Calculated properties

## CsCl-type LiAg, n-type conduction
HSE06 with spin–orbit coupling results
thermoelectric power (TEP) at 600 K with doping of 1e+18 per cubic centimetre: -5 μV K⁻¹
thermoelectric power (TEP) at 600 K with doping of 1e+19 per cubic centimetre: -5 μV K⁻¹
thermoelectric power (TEP) at 600 K with doping of 1e+20 per cubic centimetre: -5 μV K⁻¹
thermoelectric power (TEP) at 600 K with doping of 1e+21 per cubic centimetre: -5 μV K⁻¹

## TbSF (P4/nmm), n-type conduction
DFT-HSE06 results
thermoelectric power (TEP) at 600 K with doping of 1e+18 per cubic centimetre: -469 μV K⁻¹
thermoelectric power (TEP) at 600 K with doping of 1e+19 per cubic centimetre: -274 μV K⁻¹
thermoelectric power (TEP) at 600 K with doping of 1e+20 per cubic centimetre: -106 μV K⁻¹

## BaAg2MgV2O8 (P-3), holes
HSE06 with spin–orbit coupling results
thermoelectric power (TEP) at 600 K with doping of 1e+18 per cubic centimetre: 842 μV K⁻¹
thermoelectric power (TEP) at 600 K with doping of 1e+19 per cubic centimetre: 643 μV K⁻¹
thermoelectric power (TEP) at 600 K with doping of 1e+20 per cubic centimetre: 445 μV K⁻¹
thermoelectric power (TEP) at 600 K with doping of 1e+21 per cubic centimetre: 245 μV K⁻¹

## CsAg3Se2 (C2/m), valence-band holes
r²SCAN with spin–orbit coupling results
remark: The undoped crystal's own electrons and holes change the coefficient by 10 μV/K or more up to 10¹⁸ per cm³ at 600 K and up to 10¹⁹ at 900 K, and the second set's often at heavier doping and lower temperature too. Those values, of which some even have their sign reversed, hang on the gap, and on giving electrons and holes the same relaxation time. r2SCAN usually makes a gap too narrow. HSE06 gives these bands a gap of 0.94 eV
thermoelectric power (TEP) at 600 K with doping of 1e+18 per cubic centimetre: 346 μV K⁻¹
thermoelectric power (TEP) at 600 K with doping of 1e+19 per cubic centimetre: 433 μV K⁻¹
thermoelectric power (TEP) at 600 K with doping of 1e+20 per cubic centimetre: 244 μV K⁻¹
thermoelectric power (TEP) at 600 K with doping of 1e+21 per cubic centimetre: 93 μV K⁻¹

## K2AgAs (Cmcm), n-type conduction
HSE06 with spin–orbit coupling results
thermoelectric power (TEP) at 600 K with doping of 1e+18 per cubic centimetre: -510 μV K⁻¹
thermoelectric power (TEP) at 600 K with doping of 1e+19 per cubic centimetre: -315 μV K⁻¹
thermoelectric power (TEP) at 600 K with doping of 1e+20 per cubic centimetre: -147 μV K⁻¹
thermoelectric power (TEP) at 600 K with doping of 1e+21 per cubic centimetre: -61 μV K⁻¹

## Li3SbO4 (P2/c), n-type conduction
r²SCAN with spin–orbit coupling results
thermoelectric power (TEP) at 600 K with doping of 1e+18 per cubic centimetre: -516 μV K⁻¹
thermoelectric power (TEP) at 600 K with doping of 1e+19 per cubic centimetre: -320 μV K⁻¹
thermoelectric power (TEP) at 600 K with doping of 1e+20 per cubic centimetre: -142 μV K⁻¹
thermoelectric power (TEP) at 600 K with doping of 1e+21 per cubic centimetre: -39 μV K⁻¹

## Ca3TeSe2 (P-3m1), n-type conduction
r²SCAN with spin–orbit coupling results
thermoelectric power (TEP) at 600 K with doping of 1e+18 per cubic centimetre: -584 μV K⁻¹
thermoelectric power (TEP) at 600 K with doping of 1e+19 per cubic centimetre: -386 μV K⁻¹
thermoelectric power (TEP) at 600 K with doping of 1e+20 per cubic centimetre: -198 μV K⁻¹
thermoelectric power (TEP) at 600 K with doping of 1e+21 per cubic centimetre: -61 μV K⁻¹

## MgMoO4 (I41/amd), valence-band holes
r²SCAN with spin–orbit coupling results
thermoelectric power (TEP) at 600 K with doping of 1e+18 per cubic centimetre: 867 μV K⁻¹
thermoelectric power (TEP) at 600 K with doping of 1e+19 per cubic centimetre: 668 μV K⁻¹
thermoelectric power (TEP) at 600 K with doping of 1e+20 per cubic centimetre: 470 μV K⁻¹
thermoelectric power (TEP) at 600 K with doping of 1e+21 per cubic centimetre: 272 μV K⁻¹

## Ca2Zn2As3 (C2/m), valence-band holes
r²SCAN with spin–orbit coupling results
remark: The undoped crystal's own electrons and holes change the coefficient by 10 μV/K or more up to 10¹⁸ per cm³ at 600 K and up to 10¹⁹ at 900 K, and the second set's often at heavier doping and lower temperature too. Those values hang on the gap, and on giving electrons and holes the same relaxation time. r2SCAN usually makes a gap too narrow. HSE06 gives these bands a gap of 0.80 eV
thermoelectric power (TEP) at 600 K with doping of 1e+18 per cubic centimetre: 358 μV K⁻¹
thermoelectric power (TEP) at 600 K with doping of 1e+19 per cubic centimetre: 354 μV K⁻¹
thermoelectric power (TEP) at 600 K with doping of 1e+20 per cubic centimetre: 164 μV K⁻¹
thermoelectric power (TEP) at 600 K with doping of 1e+21 per cubic centimetre: 27 μV K⁻¹

## SrAg4Sb2 (R-3m), n-type conduction
r²SCAN with spin–orbit coupling results
remark: The undoped crystal's own electrons and holes change the coefficient by 10 μV/K or more up to 10²¹ per cm³ at 300 K, up to 10²¹ at 600 K and up to 10²¹ at 900 K, and the second set's often at heavier doping and lower temperature too. Those values hang on the overlap, and on giving electrons and holes the same relaxation time. r2SCAN can close a real gap. HSE06 gives these bands no gap
thermoelectric power (TEP) at 600 K with doping of 1e+18 per cubic centimetre: -21 μV K⁻¹
thermoelectric power (TEP) at 600 K with doping of 1e+19 per cubic centimetre: -21 μV K⁻¹
thermoelectric power (TEP) at 600 K with doping of 1e+20 per cubic centimetre: -22 μV K⁻¹
thermoelectric power (TEP) at 600 K with doping of 1e+21 per cubic centimetre: -27 μV K⁻¹

## ilmenite-type ZnGeO3 (R-3), valence-band holes
r²SCAN with spin–orbit coupling results
thermoelectric power (TEP) at 600 K with doping of 1e+18 per cubic centimetre: 877 μV K⁻¹
thermoelectric power (TEP) at 600 K with doping of 1e+19 per cubic centimetre: 679 μV K⁻¹
thermoelectric power (TEP) at 600 K with doping of 1e+20 per cubic centimetre: 481 μV K⁻¹
thermoelectric power (TEP) at 600 K with doping of 1e+21 per cubic centimetre: 284 μV K⁻¹

## chalcopyrite BeSiN2, n-type conduction
r²SCAN with spin–orbit coupling results
thermoelectric power (TEP) at 600 K with doping of 1e+18 per cubic centimetre: -524 μV K⁻¹
thermoelectric power (TEP) at 600 K with doping of 1e+19 per cubic centimetre: -331 μV K⁻¹
thermoelectric power (TEP) at 600 K with doping of 1e+20 per cubic centimetre: -164 μV K⁻¹
thermoelectric power (TEP) at 600 K with doping of 1e+21 per cubic centimetre: -49 μV K⁻¹

## Al2SiSe (I-42d), valence-band holes
HSE06 with spin–orbit coupling results
thermoelectric power (TEP) at 600 K with doping of 1e+18 per cubic centimetre: 712 μV K⁻¹
thermoelectric power (TEP) at 600 K with doping of 1e+19 per cubic centimetre: 514 μV K⁻¹
thermoelectric power (TEP) at 600 K with doping of 1e+20 per cubic centimetre: 318 μV K⁻¹
thermoelectric power (TEP) at 600 K with doping of 1e+21 per cubic centimetre: 139 μV K⁻¹

## SrSnSeS (Pmm2), holes
r²SCAN with spin–orbit coupling results
remark: The undoped crystal's own electrons and holes change the coefficient by 10 μV/K or more up to 10¹⁸ per cm³ at 600 K and up to 10¹⁹ at 900 K, and the second set's often at heavier doping and lower temperature too. Those values hang on the gap, and on giving electrons and holes the same relaxation time. r2SCAN usually makes a gap too narrow. HSE06 gives these bands a gap of 0.47 eV
thermoelectric power (TEP) at 600 K with doping of 1e+18 per cubic centimetre: 326 μV K⁻¹
thermoelectric power (TEP) at 600 K with doping of 1e+19 per cubic centimetre: 249 μV K⁻¹
thermoelectric power (TEP) at 600 K with doping of 1e+20 per cubic centimetre: 117 μV K⁻¹

## TlAgI2 (I4/mcm), holes
r²SCAN with spin–orbit coupling results
thermoelectric power (TEP) at 600 K with doping of 1e+18 per cubic centimetre: 702 μV K⁻¹
thermoelectric power (TEP) at 600 K with doping of 1e+19 per cubic centimetre: 505 μV K⁻¹
thermoelectric power (TEP) at 600 K with doping of 1e+20 per cubic centimetre: 316 μV K⁻¹
thermoelectric power (TEP) at 600 K with doping of 1e+21 per cubic centimetre: 148 μV K⁻¹

## pyrite PtN2, valence-band holes
HSE06 with spin–orbit coupling results
thermoelectric power (TEP) at 600 K with doping of 1e+18 per cubic centimetre: 645 μV K⁻¹
thermoelectric power (TEP) at 600 K with doping of 1e+19 per cubic centimetre: 448 μV K⁻¹
thermoelectric power (TEP) at 600 K with doping of 1e+20 per cubic centimetre: 259 μV K⁻¹
thermoelectric power (TEP) at 600 K with doping of 1e+21 per cubic centimetre: 110 μV K⁻¹